First-principles data

Q: What does r²SCAN shifted to the HSE06 gap give for CaPuO$_{2}$Br (space group P2$_{1}$/m)?
A: The static index of refraction (electronic only) is 1.93, the electronic dielectric constant is 3.73, the real part of the complex refractive index at 589 nm is 2.02, the optical anisotropy Δn in the long-wavelength limit is 0.098, the Δn(589 nm) is 0.184 and the absorption threshold for vertical transitions at α = 1 μm⁻¹ is 2.61 eV.

Q: What does r²SCAN shifted to the HSE06 gap+SOC give for ZrNAt (space group Pmmn)?
A: The static index of refraction (electronic only) is 2.62, the electronic dielectric constant is 6.87, the real part of the complex refractive index at 589 nm is 2.85, the optical anisotropy Δn in the long-wavelength limit is 0.360, the Δn(589 nm) is 0.614 and the absorption threshold for vertical transitions at α = 1 μm⁻¹ is 2.30 eV.

Task: estimate the r²SCAN shifted to the HSE06 gap result for BaCdGa4O8 (space group Imm2).
Answer: static index of refraction (electronic only) 1.83, electronic dielectric constant 3.36, real part of the complex refractive index at 589 nm 1.87, optical anisotropy Δn in the long-wavelength limit 0.025, Δn(589 nm) 0.024 and V$_{d}$ 33

Q: What does r²SCAN+rVV10 shifted to the HSE06 gap give for the cesium lithium neptunium bromide CsLiNpBr$_{6}$ (space group P$\bar{3}$1c)?
A: The static index of refraction (electronic only) is 1.73, the electronic dielectric constant is 3.00, the real part of the complex refractive index at 589 nm is 1.77, the optical anisotropy Δn in the long-wavelength limit is 0.011, the Δn(589 nm) is 0.016 and the V$_{d}$ is 23.

Task: estimate the r²SCAN shifted to the HSE06 gap result for Li2GaBO4 (space group I-4).
Answer: static index of refraction (electronic only) 1.69, electronic dielectric constant 2.85, real part of the complex refractive index at 589 nm 1.70, optical anisotropy Δn in the long-wavelength limit 0.021, Δn(589 nm) 0.022 and V$_{d}$ 65

Task: estimate the r²SCAN shifted to the HSE06 gap result for Pa$_{2}$PoO$_{7}$ (space group R$\bar{3}$m).
Answer: static index of refraction (electronic only) 2.36, electronic dielectric constant 5.57, real part of the complex refractive index at 589 nm 2.44, optical anisotropy Δn in the long-wavelength limit 0.048, Δn(589 nm) 0.055 and V$_{d}$ 23

Task: estimate the r²SCAN shifted to the HSE06 gap result for the silver aluminum fluoride Ag$_{5}$AlF$_{8}$ (space group I$\bar{4}$).
Answer: static index of refraction (electronic only) 1.66, electronic dielectric constant 2.74, real part of the complex refractive index at 589 nm 1.70, optical anisotropy Δn in the long-wavelength limit 0.001, Δn(589 nm) 0.010 and absorption threshold for vertical transitions at α = 1 μm⁻¹ 2.85 eV

Q: What does r²SCAN+rVV10 shifted to the HSE06 gap give for BaAu2GeS4 (space group I222)?
A: The static index of refraction (electronic only) is 2.53, the electronic dielectric constant is 6.43, the real part of the complex refractive index at 589 nm is 2.73, the optical anisotropy Δn in the long-wavelength limit is 0.141, the Δn(589 nm) is 0.150 and the absorption threshold for vertical transitions at α = 1 μm⁻¹ is 2.79 eV.

Q: What does r²SCAN+rVV10 shifted to the HSE06 gap give for InSb2S4I (space group C2/m)?
A: The static index of refraction (electronic only) is 3.16, the electronic dielectric constant is 10.0, the real part of the complex refractive index at 589 nm is 3.79, the optical anisotropy Δn in the long-wavelength limit is 0.280, the Δn(589 nm) is 0.392 and the absorption threshold for vertical transitions at α = 1 μm⁻¹ is 1.89 eV.

Q: What does r²SCAN shifted to the HSE06 gap give for Na2CuSiS4 (space group I-4)?
A: The static index of refraction (electronic only) is 2.39, the electronic dielectric constant is 5.70, the real part of the complex refractive index at 589 nm is 2.56, the optical anisotropy Δn in the long-wavelength limit is 0.191, the Δn(589 nm) is 1.111 and the absorption threshold for vertical transitions at α = 1 μm⁻¹ is 1.84 eV.

Task: estimate the r²SCAN shifted to the HSE06 gap result for LiEu$_{2}$(CN$_{2}$)I$_{3}$ (space group Fd$\bar{3}$m).
Answer: static index of refraction (electronic only) 2.01, electronic dielectric constant 4.03, real part of the complex refractive index at 589 nm 2.07, V$_{d}$ 21, absorption threshold for vertical transitions at α = 1 μm⁻¹ 3.31 eV and theoretical absorption onset energy minus bandgap 0.04 eV

Q: What does r²SCAN+rVV10 shifted to the HSE06 gap give for the indium selenide In$_{2}$Se$_{3}$ (space group Imm2)?
A: The static index of refraction (electronic only) is 2.64, the electronic dielectric constant is 6.96, the real part of the complex refractive index at 589 nm is 2.93, the optical anisotropy Δn in the long-wavelength limit is 0.092, the Δn(589 nm) is 0.357 and the absorption threshold for vertical transitions at α = 1 μm⁻¹ is 1.40 eV.
As measured, In2Se3 (phase not stated) has an electronic permittivity of 9.53.